DFT results

| formula | symmetry | functional | ħω_p (directional average) [eV] | ρ × λ (directional average) [10⁻¹⁶ Ω m²] | ν_VRH | longitudinal wave velocity of the polycrystalline aggregate [km s⁻¹] | vt (polycrystal) [km s⁻¹] | Debye characteristic temperature from elastic data [K] |
|---|---|---|---|---|---|---|---|---|
| In3CuBa | Pm-3m, #221 | GGA-PBEsol | 5.791 | 10.93 | 0.399 | 2.906 | 1.191 | 133.8 |